| Formula | Space group | Method | Remark | Result |
|---|---|---|---|---|
| Ga3Pd4NiSr2 | P-4m2 | DFT (r2SCAN) | - | energy above the convex hull 104 meV/atom; cohesive energy of the solid 3.93 eV atom⁻¹; density of states at the Fermi level 0.59 per eV per atom; γ_bare 13.9 mJ/(mol K²); crystallographic density Dx 7.49 g/cm3 |
| NbFe6Al6 | Immm | DFT (r2SCAN) | - | energy above the convex hull 33 meV/atom; cohesive energy of the solid 4.58 eV atom⁻¹; density of states at the Fermi level 0.59 per eV per atom; γ_bare 18.1 mJ/(mol K²); crystallographic density Dx 5.62 g/cm3 |
| PtMn2Zr6 | Immm | DFT (r2SCAN) | - | energy above the convex hull 112 meV/atom; cohesive energy of the solid 5.37 eV atom⁻¹; density of states at the Fermi level 0.92 per eV per atom; γ_bare 19.53 mJ/(mol K²); crystallographic density Dx 7.85 g/cm3; ΔHf (incl. SOC) -0.226 eV atom⁻¹ |
| Tl3Dy5 | P63/mcm | DFT (r2SCAN) | 4f levels left out | energy above the convex hull 14 meV/atom; density of states at the Fermi level 1.07 per eV per atom; γ_bare 20.16 mJ/(mol K²); crystallographic density Dx 10.26 g/cm3; ΔHf (incl. SOC) -0.487 eV atom⁻¹ |
| BiAu4Pd5 | P4/mmm | DFT (r2SCAN) | - | energy above the convex hull 50 meV/atom; cohesive energy of the solid 3.76 eV atom⁻¹; density of states at the Fermi level 0.30 per eV per atom; γ_bare 7.1 mJ/(mol K²); crystallographic density Dx 14.82 g/cm3; ΔHf (incl. SOC) -0.095 eV atom⁻¹ |
| PtMn2Nb | P4/mmm | DFT (r2SCAN) | - | energy above the convex hull 75 meV/atom; cohesive energy of the solid 5.04 eV atom⁻¹; density of states at the Fermi level 0.36 per eV per atom; γ_bare 3.36 mJ/(mol K²); crystallographic density Dx 11.02 g/cm3; ΔHf (incl. SOC) -0.393 eV atom⁻¹ |
| OsMnCaP2 | I-4m2 | DFT (r2SCAN) | - | energy above the convex hull 88 meV/atom; cohesive energy of the solid 4.82 eV atom⁻¹; density of states at the Fermi level 0.41 per eV per atom; γ_bare 4.80 mJ/(mol K²); crystallographic density Dx 7.32 g/cm3; ΔHf (incl. SOC) -0.766 eV atom⁻¹ |
| Co5B16 | Pmma | DFT (r2SCAN) | - | energy above the convex hull 30 meV/atom; cohesive energy of the solid 5.95 eV atom⁻¹; density of states at the Fermi level 0.20 per eV per atom; γ_bare 10.1 mJ/(mol K²); crystallographic density Dx 5.17 g/cm3 |
| TiW5 | Cmmm | DFT (r2SCAN) | - | energy above the convex hull 34 meV/atom; cohesive energy of the solid 7.46 eV atom⁻¹; density of states at the Fermi level 0.50 per eV per atom; γ_bare 7.14 mJ/(mol K²); crystallographic density Dx 16.91 g/cm3; ΔHf (incl. SOC) -0.034 eV atom⁻¹ |
| Ag2YSi2 | I4/mmm | DFT (r2SCAN) | - | energy above the convex hull 0.0 meV/atom; cohesive energy of the solid 4.26 eV atom⁻¹; density of states at the Fermi level 0.19 per eV per atom; γ_bare 2.25 mJ/(mol K²); crystallographic density Dx 6.52 g/cm3 |
| AlCu2Mg | P63/mmc | DFT (r2SCAN) | - | energy above the convex hull 46 meV/atom; cohesive energy of the solid 3.47 eV atom⁻¹; density of states at the Fermi level 0.25 per eV per atom; γ_bare 2.36 mJ/(mol K²); crystallographic density Dx 5.03 g/cm3 |
| Zn3PtY3Si2 | P-62m | DFT (r2SCAN) | - | energy above the convex hull 3 meV/atom; cohesive energy of the solid 4.36 eV atom⁻¹; density of states at the Fermi level 0.42 per eV per atom; γ_bare 8.91 mJ/(mol K²); crystallographic density Dx 6.85 g/cm3; ΔHf (incl. SOC) -0.825 eV atom⁻¹ |
| Fe3Mg2Sb | R-3m | DFT (r2SCAN) | - | energy above the convex hull 284 meV/atom; cohesive energy of the solid 3.26 eV atom⁻¹; density of states at the Fermi level 0.71 per eV per atom; γ_bare 10.02 mJ/(mol K²); crystallographic density Dx 5.75 g/cm3; ΔHf (incl. SOC) 0.070 eV atom⁻¹ |
| CuGe2SiP4 | I-42m | DFT (r2SCAN) | - | energy above the convex hull 68 meV/atom; cohesive energy of the solid 3.83 eV atom⁻¹; density of states at the Fermi level 0.36 per eV per atom; γ_bare 6.80 mJ/(mol K²); crystallographic density Dx 3.92 g/cm3 |
| Au3Sr3Ba | Cmcm | DFT (r2SCAN) | - | energy above the convex hull 74 meV/atom; cohesive energy of the solid 3.18 eV atom⁻¹; density of states at the Fermi level 0.73 per eV per atom; γ_bare 11.97 mJ/(mol K²); crystallographic density Dx 6.28 g/cm3; ΔHf (incl. SOC) -0.648 eV atom⁻¹ |
| CoPt9Ga2 | P4/mmm | DFT (r2SCAN) | - | energy above the convex hull 23 meV/atom; cohesive energy of the solid 5.47 eV atom⁻¹; density of states at the Fermi level 0.71 per eV per atom; γ_bare 20.2 mJ/(mol K²); crystallographic density Dx 18.27 g/cm3; ΔHf (incl. SOC) -0.314 eV atom⁻¹ |
| ZrYLa2As4 | P2/m | r2SCAN+rVV10 | - | energy above the convex hull 23 meV/atom; cohesive energy of the solid 5.57 eV atom⁻¹; density of states at the Fermi level 0.25 per eV per atom; γ_bare 4.64 mJ/(mol K²); crystallographic density Dx 6.20 g/cm3 |
| ZnRhMg4 | I4/mcm | DFT (r2SCAN) | - | energy above the convex hull 62 meV/atom; cohesive energy of the solid 2.54 eV atom⁻¹; density of states at the Fermi level 0.42 per eV per atom; γ_bare 6.00 mJ/(mol K²); crystallographic density Dx 3.86 g/cm3 |
| Pt2PdCr | P4/mmm | DFT (r2SCAN) | - | energy above the convex hull 0.0 meV/atom; cohesive energy of the solid 5.07 eV atom⁻¹; density of states at the Fermi level 0.59 per eV per atom; γ_bare 5.52 mJ/(mol K²); crystallographic density Dx 15.59 g/cm3; ΔHf (incl. SOC) -0.324 eV atom⁻¹ |
| VBaNa2Se4 | I-42m | r2SCAN+rVV10 | - | energy above the convex hull 62 meV/atom; cohesive energy of the solid 3.89 eV atom⁻¹; density of states at the Fermi level 0.20 per eV per atom; γ_bare 3.84 mJ/(mol K²); crystallographic density Dx 4.09 g/cm3 |
| Ca3Rh4P4 | I-43m | DFT (r2SCAN) | - | energy above the convex hull 96 meV/atom; cohesive energy of the solid 4.82 eV atom⁻¹; density of states at the Fermi level 0.60 per eV per atom; γ_bare 15.5 mJ/(mol K²); crystallographic density Dx 5.53 g/cm3 |
| Co2Eu3H12 | P-3m1 | DFT (r2SCAN) | - | energy above the convex hull 0.0 meV/atom; cohesive energy of the solid 3.10 eV atom⁻¹; density of states at the Fermi level 0.32 per eV per atom; γ_bare 12.9 mJ/(mol K²); crystallographic density Dx 5.75 g/cm3 |
| Ga4Nb2Y | I4/mmm | DFT (r2SCAN) | - | energy above the convex hull 26 meV/atom; cohesive energy of the solid 4.60 eV atom⁻¹; density of states at the Fermi level 0.37 per eV per atom; γ_bare 6.09 mJ/(mol K²); crystallographic density Dx 7.32 g/cm3 |
| InFeLa4 | Immm | DFT (r2SCAN) | - | energy above the convex hull 78 meV/atom; cohesive energy of the solid 3.98 eV atom⁻¹; density of states at the Fermi level 0.79 per eV per atom; γ_bare 11.16 mJ/(mol K²); crystallographic density Dx 6.61 g/cm3 |